Simulation summary

DFT-PBEsol predicts that Co3Si (Pm-3m) ((111) plane strained biaxially by +0.75%) has a lowest optical phonon at the zone centre (negative if imaginary) of 189.8 cm⁻¹.
DFT-HSE06 predicts that HgBeZn2S2Se2 (P2) (applied [001]–[010] shear of +4.5%) has a lowest optical phonon at the zone centre (negative if imaginary) of 50.05 cm⁻¹.
PET-OMAD-S (machine-learned potential) gives CaAu2Al (R-3m) a lowest optical phonon at the zone centre (negative if imaginary) of 81.22 cm⁻¹.
DFT (LDA) gives CS2 (Cmce) (at a pressure of 4 GPa) a lowest optical phonon at the zone centre (negative if imaginary) of 79.03 cm⁻¹.
DFT (LDA) gives BaMgTe2 (R-3m) a lowest optical phonon at the zone centre (negative if imaginary) of 88.26 cm⁻¹.
PET-MAD-S 1.6+D3(BJ) (machine-learned potential) gives HfZrSnS6 (Cm) a lowest optical phonon at the zone centre (negative if imaginary) of 47.98 cm⁻¹.
DFT-PBEsol predicts that HfTa2W3C6 (P4/mmm) has a lowest optical phonon at the zone centre (negative if imaginary) of 76.81 cm⁻¹.
DFT-r2SCAN gives ZrNb2W3 (P4/mmm) (at the lattice parameters of MoNb2W3) a lowest optical phonon at the zone centre (negative if imaginary) of 66.49 cm⁻¹.
HISS gives AlTaO4 (Cmmm) a lowest optical phonon at the zone centre (negative if imaginary) of 132.5 cm⁻¹.
PET-MAD-S 1.6 (machine-learned potential) predicts that WPd2Ag (P4/mmm) has a lowest optical phonon at the zone centre (negative if imaginary) of 89.67 cm⁻¹.
DFT-PBEsol predicts that HfSnSi2O8 (I-4m2) has a lowest optical phonon at the zone centre (negative if imaginary) of 134.4 cm⁻¹, a mean electronic relative permittivity of 4.026, a mean lattice thermal conductivity at 300 K of 11.53 W/(m K), a lattice thermal conductivity across the c axis at 300 K of 11.38 W/(m K), a lattice thermal conductivity along the c axis at 300 K of 11.84 W/(m K) and a mean lattice thermal conductivity at 300 K with a single isotope of each element of 11.62 W/(m K).
DFT-PBEsol predicts that V5Ga (Cmmm) has a lowest optical phonon at the zone centre (negative if imaginary) of 132.9 cm⁻¹.
SG4 gives stannite Cu2ZnGeSe4 a lowest optical phonon at the zone centre (negative if imaginary) of 56.15 cm⁻¹.
MACE-MPA-0+D3(BJ) (machine-learned potential) predicts that InGa3Te3S (P3m1) has a lowest optical phonon at the zone centre (negative if imaginary) of 21.90 cm⁻¹.
DFT (LDA) gives orthorhombic black P (-2.25% uniaxial strain parallel to [100]) a lowest optical phonon at the zone centre (negative if imaginary) of 105.7 cm⁻¹.
DFT (LDA) gives L12 TaIr3 (Pm-3m) (at a pressure of 6 GPa) a lowest optical phonon at the zone centre (negative if imaginary) of 137.8 cm⁻¹.
DFT-PBEsol predicts that ScYAlN3 (P-3m1) has a lowest optical phonon at the zone centre (negative if imaginary) of 83.23 cm⁻¹, a mean lattice thermal conductivity at 300 K of 7.319 W/(m K), a lattice thermal conductivity across the c axis at 300 K of 7.702 W/(m K), a lattice thermal conductivity along the c axis at 300 K of 6.553 W/(m K) and a mean lattice thermal conductivity at 300 K with a single isotope of each element of 7.320 W/(m K).
DFT-r2SCAN gives Ca6SnO8 (Fm-3m) a lowest optical phonon at the zone centre (negative if imaginary) of 130.6 cm⁻¹, a mean lattice thermal conductivity at 300 K of 9.379 W/(m K) and a mean lattice thermal conductivity at 300 K with a single isotope of each element of 9.507 W/(m K).
MACE-MPA-0 (machine-learned potential) predicts that Ag2BiGaTe4 (I-4) has a lowest optical phonon at the zone centre (negative if imaginary) of 16.98 cm⁻¹.
DFT-r2SCAN gives K2ZnCl4 (I4/mmm) a lowest optical phonon at the zone centre (negative if imaginary) of 64.74 cm⁻¹.
DFT-PBEsol predicts that SrGaAlTe4 (P4/nbm) (at the lattice parameters of BaGaAlTe4) has a lowest optical phonon at the zone centre (negative if imaginary) of 40.13 cm⁻¹.
HSE06+D3(BJ) predicts that 1T-VS2 (P-3m1) (under uniaxial strain of +2.4% in the [11-20] direction, other dimensions fixed) has a lowest optical phonon at the zone centre (negative if imaginary) of 192.2 cm⁻¹.
DFT-HSE06 predicts that GdOBr (P4/nmm) has a lowest optical phonon at the zone centre (negative if imaginary) of -182.8 cm⁻¹.
DFT-PBEsol gives RhPt2Cu (Pmmm) a lowest optical phonon at the zone centre (negative if imaginary) of 88.92 cm⁻¹.